{"formula": "Pm-3m ScPt(111) on P63/mmc WS2(0001)", "xc": "r2SCAN+rVV10", "remark": "this method failed a lab check: work of separation", "W_sep [J m⁻²]": 0.934}
{"formula": "tetragonal Bi2MgO6(110)/cubic GaP(110)", "xc": "r2SCAN+rVV10", "W_sep [J m⁻²]": 2.22, "shortest distance across the interface [Å]": 1.60, "interface dipole potential [eV]": 1.71}
{"formula": "cubic ZnTe(110)/rhombohedral RbTmS2(10-14)", "xc": "r2SCAN+rVV10", "W_sep [J m⁻²]": 0.409, "shortest distance across the interface [Å]": 2.38, "interface dipole potential [eV]": 1.24}
{"formula": "I4/mcm Ta2B(101) on Fd-3m TiW(110) [bcc (110)]", "xc": "r2SCAN+rVV10", "W_sep [J m⁻²]": 4.93, "shortest distance across the interface [Å]": 2.32, "work function of Ta2B minus that of TiW [eV]": -0.97}
{"formula": "tetragonal MoSi2(001)/tetragonal YSi2(001)", "xc": "r2SCAN+rVV10", "W_sep [J m⁻²]": 2.40, "shortest distance across the interface [Å]": 2.24, "work function of MoSi2 minus that of YSi2 [eV]": 0.113}
{"formula": "Pt(111)–RuO2(110) (rutile type) interface", "xc": "r2SCAN+rVV10", "W_sep [J m⁻²]": 1.77, "work of adhesion (capped at twice the metal surface energy) [J m⁻²]": 1.77, "Young contact angle θY [degrees]": 99, "metal–substrate distance [Å]": 1.68}
{"formula": "cubic CdS(110)/cubic YPtSb(110)", "xc": "r2SCAN+rVV10", "W_sep [J m⁻²]": 1.13, "shortest distance across the interface [Å]": 2.56, "interface dipole potential [eV]": 0.90}
{"formula": "P4/nmm LiOH(001) on P42/nmc HfO2(001)", "xc": "r2SCAN+rVV10", "W_sep [J m⁻²]": 0.74, "shortest distance across the interface [Å]": 1.67, "interface dipole potential [eV]": -3.55}
{"formula": "F-43m GaAs(110) on F-43m GaP(110)", "xc": "r2SCAN+rVV10", "W_sep [J m⁻²]": 1.91, "minimum film–substrate interatomic distance [Å]": 2.34, "interface dipole energy [eV]": -0.06}
{"formula": "rhombohedral PtTe(0001)/cubic CoAl(110), fit 2", "xc": "r2SCAN+rVV10", "W_sep [J m⁻²]": 1.54, "shortest distance across the interface [Å]": 2.54, "work function of PtTe minus that of CoAl [eV]": -0.170}
{"formula": "P21/c Pd7Se2(100) on P63/mmc Zn(0001)", "xc": "r2SCAN+rVV10", "W_sep [J m⁻²]": 2.43, "shortest distance across the interface [Å]": 2.47, "work function of Pd7Se2 minus that of Zn [eV]": 0.74}
{"formula": "Pnma CaTiO3(001) on I-42d CuInS2(110)", "xc": "r2SCAN+rVV10", "W_sep [J m⁻²]": 1.10, "shortest distance across the interface [Å]": 2.19, "interface dipole potential [eV]": -1.09}
{"formula": "cubic Ag(110)/cubic Li2AgSb(110), fit 2", "xc": "r2SCAN+rVV10", "remark": "this method failed a lab check: work of separation", "W_sep [J m⁻²]": 1.34}
{"formula": "Ru(0001) on TaN(11−20) (ε-TaN structure)", "xc": "r2SCAN+rVV10", "W_sep [J m⁻²]": 3.14, "work of adhesion (capped at twice the metal surface energy) [J m⁻²]": 3.14, "Young contact angle θY [degrees]": 92, "metal–substrate distance [Å]": 1.89}
{"formula": "hexagonal NbSi2(0001)/cubic ErAs(100)", "xc": "r2SCAN+rVV10", "W_sep [J m⁻²]": 2.05, "shortest distance across the interface [Å]": 2.67, "work function of NbSi2 minus that of ErAs [eV]": -0.08}
{"formula": "Au(111)–NbB(111) (CrB type) interface", "xc": "r2SCAN+rVV10", "W_sep [J m⁻²]": 2.80, "work of adhesion (capped at twice the metal surface energy) [J m⁻²]": 2.45, "Young contact angle θY [degrees]": 0, "metal–substrate distance [Å]": 2.18}
{"formula": "TiSi2(010) (Cmcm)/hexagonal AlN(10-10)", "xc": "r2SCAN+rVV10", "remark": "this method failed a lab check: work of separation", "W_sep [J m⁻²]": 2.35}
{"formula": "orthorhombic Ta3N5(110)/monoclinic InGa3N4(010) [wurtzite (11-20)]", "xc": "r2SCAN+rVV10", "W_sep [J m⁻²]": 1.80, "shortest distance across the interface [Å]": 1.95, "interface dipole potential [eV]": -0.10}
{"formula": "hexagonal BaAgSb(0001)/hexagonal BeO(11-20)", "xc": "r2SCAN+rVV10", "W_sep [J m⁻²]": 0.359, "shortest distance across the interface [Å]": 2.97, "interface dipole potential [eV]": -0.418}
{"formula": "trigonal Ni2In3(0001)/trigonal Co2AlSi2(0001)", "xc": "r2SCAN+rVV10", "W_sep [J m⁻²]": 2.06, "shortest distance across the interface [Å]": 2.37, "work function of Ni2In3 minus that of Co2AlSi2 [eV]": -0.75}
{"formula": "cubic Ti3AlN(111)/trigonal Ba5Ta4O15(0001)", "xc": "r2SCAN+rVV10", "remark": "this method failed a lab check: work of separation", "W_sep [J m⁻²]": 1.64}
{"formula": "Ir(111)–Li2CO3(001) (zabuyelite type) interface", "xc": "r2SCAN+rVV10", "remark": "this method failed a lab check: a work of adhesion's change between two substrates", "W_sep [J m⁻²]": 0.480, "work of adhesion (capped at twice the metal surface energy) [J m⁻²]": 0.476, "Young contact angle θY [degrees]": 147}
{"formula": "cubic NiAl(110)/cubic CoSi(110)", "xc": "r2SCAN+rVV10", "W_sep [J m⁻²]": 3.00, "shortest distance across the interface [Å]": 2.13, "work function of NiAl minus that of CoSi [eV]": -0.188}
{"formula": "cubic Au(110)/cubic ZrO2(110)", "xc": "r2SCAN+rVV10", "remark": "this method failed a lab check: work of separation", "W_sep [J m⁻²]": 1.03}
{"formula": "cubic CoAl(110)/tetragonal Pt2Si(101), fit 2", "xc": "r2SCAN+rVV10", "W_sep [J m⁻²]": 3.05, "shortest distance across the interface [Å]": 2.34, "work function of CoAl minus that of Pt2Si [eV]": -0.101}
{"formula": "hexagonal WN(10-10)/tetragonal Y2BiO2(103)", "xc": "r2SCAN+rVV10", "W_sep [J m⁻²]": 1.38, "shortest distance across the interface [Å]": 2.04, "work function of WN minus that of Y2BiO2 [eV]": 1.54}
{"formula": "tetragonal Mo2N(101)/hexagonal LiNbO2(0001)", "xc": "r2SCAN+rVV10", "remark": "this method failed a lab check: work of separation", "W_sep [J m⁻²]": 1.55}
{"formula": "tetragonal CuAlS2(101)/cubic Ge(110)", "xc": "r2SCAN+rVV10", "W_sep [J m⁻²]": 0.967, "shortest distance across the interface [Å]": 2.30, "interface dipole potential [eV]": 0.227}
{"formula": "Pm-3m TiRe(100) on Fm-3m HoTe(100)", "xc": "r2SCAN+rVV10", "W_sep [J m⁻²]": 3.01, "shortest distance across the interface [Å]": 2.77, "work function of TiRe minus that of HoTe [eV]": 1.34}
{"formula": "orthorhombic YGe(010)/W(110) (Im-3m), fit 3", "xc": "r2SCAN+rVV10", "W_sep [J m⁻²]": 3.62, "shortest distance across the interface [Å]": 2.62, "work function of YGe minus that of W [eV]": -0.557}
{"formula": "I41/a NbO2(100) on Pnma GeS(100)", "xc": "r2SCAN+rVV10", "W_sep [J m⁻²]": 0.35, "shortest distance across the interface [Å]": 2.50, "interface dipole potential [eV]": -0.08}
{"formula": "cubic BP(110)/trigonal SrMg2As2(10-11)", "xc": "r2SCAN+rVV10", "W_sep [J m⁻²]": 0.525, "shortest distance across the interface [Å]": 2.63, "interface dipole potential [eV]": 1.18}